Computed values

Task: estimate the r²SCAN+U result for triclinic V4O5F7 (space group P1, No. 1).
Answer: distance to the convex hull 10 meV per atom and density 3.49 g/cm^3

Task: estimate the r2SCAN result for rhombohedral Ba2ThPoO6 (space group R-3, No. 148).
Answer: distance to the convex hull 14 meV per atom, cohesive energy of the solid 5.71 eV per atom, density 7.63 g/cm^3 and heat of formation with spin-orbit effects included -2.717 eV per atom

Task: estimate the r²SCAN+rVV10 result for monoclinic Na3Mg2UTe6 (space group C2/m, No. 12).
Answer: distance to the convex hull 11 meV per atom, cohesive energy of the solid 3.38 eV per atom, density 5.27 g/cm^3 and heat of formation with spin-orbit effects included -1.048 eV per atom

Task: estimate the r²SCAN+rVV10 result for triclinic C16H14CuI2N2O5 (space group P-1, No. 2).
Answer: distance to the convex hull 229 meV per atom, cohesive energy of the solid 4.94 eV per atom, density 2.36 g/cm^3 and heat of formation with spin-orbit effects included -0.268 eV per atom